Computed values

With DFT (LDA), we obtain for face-centered cubic elemental lead a unit cell volume of 116.8 Å³, a number of atoms in the cell of 4 and a volume per atom of 29.20 Å³. With DFT-r2SCAN, we obtain for HfS (hafnium monosulfide) in P6$_3$/mmc a unit cell volume of 67.80 Å³ and a number of formula units Z of 2. With DFT-r2SCAN, we obtain for Y$_4$CuO$_7$ in C2/m a unit cell volume (Z = 2) of 308.9 Å³ and a volume per atom of 12.87 Å³. Calculations on BaRhP in P2$_1$3 with r2SCAN+rVV10 yield a unit cell volume (12 atoms) of 271.1 Å³ and a volume per atom of 22.59 Å³. Calculations on TlCl (thallium monochloride) in Fm$\bar{3}$m with PET-OMAD-S (machine-learned potential) yield a unit cell volume of 253.6 Å³ and a number of formula units Z of 4. Calculations on LaHfNbO$_5$ in R$\bar{3}$m with DFT-r2SCAN yield a unit cell volume (hexagonal axes) of 677.3 Å³ and a number of atoms in the cell of 48. Calculations on NaIF6 in R-3m with DFT-r2SCAN yield a unit cell volume (hexagonal axes) of 404.3 Å³ and a number of atoms in the cell of 24. With DFT-PBEsol, we obtain for Ag$_3$Al$_3$AuSb in Pmm2 a unit cell volume (Z = 1) of 145.5 Å³ and a volume per atom of 18.19 Å³.